crystal	symmetry	system	method	result
Ni2GaSbO6	R3, No. 146	at 600 K	r²SCAN+U	50% quantile of the κ_L-weighted phonon frequency distribution 77 cm^-1; 90% quantile of the κ_L-weighted phonon frequency distribution 193 cm^-1
AlN	-	Y-O pair (YAl–ON)	HSE06	charge-state transition level (-/+) referenced to the VBM 5.01 eV; charge-state transition level (-/+) under the CBM 0.59 eV